Crystal & Space group & Method & Result \\
\hline
antifluorite SnMg$_{2}$ & - & PET-OMat-S (machine-learned potential) & unit cell volume (12 atoms) 315.2 Å³ \\
orthorhombic Bi$_{4}$Cd$_{3}$Ba$_{2}$ & Cmce & r²SCAN+rVV10 & unit-cell volume (36 atoms) 1133 Å³; volume per atom 31.48 Å³ \\
tetragonal Co$_{2}$PdGe$_{2}$ & P4/mbm & DFT-PBEsol & unit-cell volume (10 atoms) 125.9 Å³ \\
Ca2AgY & P4mm & mBEEF & unit cell volume 133.2 Å³; number of atoms in the cell 4; volume per atom 33.31 Å³ \\